DFT (PBEsol) gives Be4SeTe3 (P-4m2, no. 115) a cell volume of 166.1 Å³ and a number of formula units Z of 1.